DFT results

r2SCAN+rVV10 gives CsReCl6 in R-3 a formation energy per atom of -1.31 eV/atom.
GGA-PBEsol gives Zr$_2$AlB$_6$ in R$\bar{3}$m, No. 166 a formation energy per atom of -0.69 eV/atom.
r²SCAN gives Pt2GeSi in Pmc21 a formation energy per atom of -0.57 eV/atom.
r²SCAN predicts that V$_3$Co$_{20}$B$_6$ in Fm$\bar{3}$m, No. 225 has a formation energy per atom of -0.19 eV/atom.
r2SCAN+rVV10 predicts that C16H12NiO12 in P-1 has a formation energy per atom of -0.67 eV/atom.
r²SCAN gives ordered CSi$_{1.5}$Ge$_{2.5}$ in R3m, No. 160 a formation energy per atom of 0.45 eV/atom.
r²SCAN predicts that WRe14Ru in P-6m2 has a formation energy per atom of 0.01 eV/atom.
r2SCAN+rVV10 gives Rb$_2$PrUS$_4$ in P2/m, No. 10 a formation energy per atom of -1.94 eV/atom.
r²SCAN gives AgMgInTe3 in Cm a formation energy per atom of -0.59 eV/atom.
GGA-PBEsol predicts that Ba$_2$Pb$_3$SnS$_6$ in C2, No. 5 has a formation energy per atom of -1.07 eV/atom.
r²SCAN gives CdBe4S2Se3 in Imm2 a formation energy per atom of -0.95 eV/atom.
r²SCAN gives CaZrWN4 in Pnma a formation energy per atom of -1.29 eV/atom.